{"formula": "tetragonal Ag₂GeMoN₄", "sg": "I4̄", "xc": "r2SCAN+rVV10", "unit cell volume (16 atoms) [Å³]": 216.2, "volume per atom [Å³]": 13.51}
{"formula": "orthorhombic titanium tungsten boride TiWB₂", "sg": "Amm2", "xc": "DFT-r2SCAN", "cell volume [Å³]": 81.84, "number of formula units Z": 2}
{"formula": "marcasite-type CrSb₂", "xc": "PBE+U", "unit cell volume (6 atoms) [Å³]": 152.0}
{"formula": "tetragonal MnK₂Cl₄Br₂", "sg": "I4/mmm", "xc": "DFT (LDA)", "unit cell volume [Å³]": 432.8, "number of atoms in the cell": 18, "volume per atom [Å³]": 24.05}
{"formula": "tetragonal Ba₄Au intermetallic", "sg": "I4₁/amd", "xc": "DFT-r2SCAN", "cell volume (20 atoms) [Å³]": 1070}
{"formula": "monoclinic iridium molybdenum oxide IrMoO₅", "sg": "P2₁/c", "xc": "r2SCAN+rVV10", "unit cell volume (Z = 4) [Å³]": 308.0}
{"formula": "rhombohedral In₅NP₃As", "sg": "R3m", "xc": "DFT-PBEsol", "unit-cell volume (hexagonal axes) [Å³]": 715.1, "number of atoms in the cell": 30}
{"formula": "cubic V₆FeAl intermetallic", "sg": "Pm3̄", "xc": "DFT-r2SCAN", "cell volume V [Å³]": 104.5, "number of atoms in the cell": 8}
{"formula": "tetragonal cesium bromide CsBr₂", "sg": "I4/mmm", "xc": "r2SCAN+rVV10", "conventional cell volume (Z = 4) [Å³]": 509.2}
{"formula": "B20 CoSi", "xc": "rev-vdW-DF2", "volume of the unit cell [Å³]": 86.26, "number of formula units Z": 4}
{"formula": "hcp Tm", "sg": "P63/mmc", "xc": "r2SCAN+rVV10", "volume of the unit cell (2 atoms) [Å³]": 60.50}
{"formula": "La2Pd2Au3", "sg": "C2/m", "xc": "PET-OMAD-S (machine-learned potential)", "cell volume V (Z = 2) [Å³]": 295.7}
{"formula": "tetragonal YLuZnIn intermetallic", "sg": "I4̄m2", "xc": "DFT-HSE06", "unit cell volume (8 atoms) [Å³]": 193.4}
{"formula": "trigonal iron gold chloride FeAu₃Cl₆", "sg": "P312", "xc": "r2SCAN+U+rVV10", "unit cell volume (10 atoms) [Å³]": 227.3}
{"formula": "W3Mo4", "sg": "I4/mmm", "xc": "EAM (force field)", "cell volume (14 atoms) [Å³]": 221.4}
{"formula": "rhombohedral europium plutonium nitride EuPuN₂", "sg": "R3̄m", "xc": "DFT-r2SCAN", "unit cell volume (hexagonal axes) [Å³]": 189.2, "number of formula units Z": 3}
{"formula": "orthorhombic La₂Pt₂Al intermetallic", "sg": "Immm", "xc": "DFT-r2SCAN", "volume of the conventional unit cell (Z = 2) [Å³]": 230.7}
{"formula": "cubic BSb", "sg": "F4̄3m", "xc": "r2SCAN+D4", "conventional cell volume [Å³]": 143.1, "number of formula units Z": 4, "volume per atom [Å³]": 17.89}
{"formula": "Ca2IrZnC", "sg": "P4/mmm", "xc": "vdW-DF-cx", "unit cell volume [Å³]": 95.26, "number of atoms in the cell": 5, "volume per atom [Å³]": 19.05}
{"formula": "orthorhombic indium aluminum arsenide InAl₃As₄", "sg": "Fmm2", "xc": "PET-OMat-S+D3(BJ) (machine-learned potential)", "volume of the unit cell [Å³]": 769.1, "number of atoms in the cell": 32}
{"formula": "rhombohedral aluminum boride Al₃B", "sg": "R3̄m", "xc": "DFT-r2SCAN", "cell volume V (hexagonal axes) [Å³]": 323.5, "number of formula units Z": 6}
{"formula": "cubic uranium silicide USi₃", "sg": "Pm3̄m", "xc": "DFT-r2SCAN", "conventional cell volume (Z = 1) [Å³]": 64.24}
{"formula": "Sr4Ag3AuBi4", "sg": "P-43m", "xc": "DFT-PBEsol", "cell volume (12 atoms) [Å³]": 352.8, "volume per atom [Å³]": 29.40}
{"formula": "tetragonal yttrium scandium gallium nitride YScGa₂N₄", "sg": "I4̄m2", "xc": "DFT-PBEsol", "conventional cell volume (16 atoms) [Å³]": 182.3}